Crystal; Symmetry; Case; Theory; Remark; Bulk elastic modulus [GPa]; expt.
ZrSiO4; I41/amd; -; B3LYP; -; 217; bulk modulus = 227.98 GPa (zircon, single crystal, 298 K, adiabatic, Hill average from single-crystal elastic constants, ultrasonic pulse)
hexagonal As4 Ca1 Ru6; No. 187; -; DFT-r2SCAN; -; 205; -
orthorhombic Al2 Eu1 Ge1; No. 62; -; DFT-r2SCAN; -; 60; -
Mg3BN3; P63/mmc; -; DFT-PBEsol; -; 104; -
monoclinic Ag3 Ba3 Mg1; No. 12; -; DFT-r2SCAN; -; 23; -
rhombohedral Ge1 S3 Te3 Y8; No. 166; -; r²SCAN+rVV10; -; 71; -
HfNiZn11; C2/m; -; DFT-r2SCAN; -; 115; -
rhombohedral Na₃Li(SO₄)₂·6H₂O; No. 161; -; revPBE; -; 22; -
TiPd4In3; P4/mmm; -; DFT-r2SCAN; -; 141; -
hexagonal Au2 Ca3 In3; No. 189; -; DFT-r2SCAN; -; 50; -
hexagonal Ag1 Dy1 Mg1; No. 189; -; DFT-r2SCAN; -; 63; -
tetragonal Ga1 Mn2 Zr3; No. 123; -; DFT-r2SCAN; -; 94; -
monoclinic BaGa₂O₄ (barium gallate); No. 9; -; DFT-r2SCAN; -; 44; -
tetragonal Fe1 Nb2; No. 139; -; DFT (LDA); -; 216; -
tetragonal Nb7 Ti1; No. 123; -; DFT-PBEsol; -; 172; -
cubic Ca3 Ge2 Ni6; No. 229; -; DFT-r2SCAN; -; 95; -
rhombohedral Ca1 Cd2 S4 Zn1; No. 160; -; HISS; doubtful: the cell is unstable against strain in DFT; 59; -
hexagonal As1 C1 Zr2; No. 194; -; SevenNet-l3i5 (machine-learned potential); -; 151; -
orthorhombic Ge1 S2 Sc4; No. 63; -; r²SCAN+rVV10; -; 97; -
tetragonal Co1 V2; No. 140; -; DFT-PBEsol; -; 225; -
ScMo(BO3)2; R-3; -; DFT-r2SCAN; -; 186; -
orthorhombic C1 Co1 Ir1 Mg1 Ru1; No. 25; 2 + 2 superlattice; MACE-MPA-0 (machine-learned potential); -; 210; -
tetragonal H4 Pd1 Sr2; No. 139; -; SevenNet-l3i5+D3(BJ) (machine-learned potential); -; 34; -
V3WIr4; Cmmm; -; DFT-r2SCAN; -; 306; -
hexagonal Hf1 Ta2; No. 194; -; DFT-r2SCAN; -; 163; -
triclinic Ag1 As2 F12; No. 2; -; r²SCAN+rVV10; -; 24; -
rhombohedral RbWF₆ (rubidium hexafluorotungstate(V)); No. 148; -; DFT-r2SCAN; -; 17; -
ZrTaSi2; Pmc21; -; PET-OMat-S (machine-learned potential); -; 167; -
BaPdZnGe2; I-4m2; -; DFT-r2SCAN; -; 69; -
rhombohedral Mn1 O24 P6 Zr4; No. 148; -; r²SCAN+U; -; 100; -
CuAuAsP3; P-1; -; r²SCAN+rVV10; -; 81; -
triclinic Fe7 O18 Ti5; No. 1; -; r²SCAN+U; -; 189; -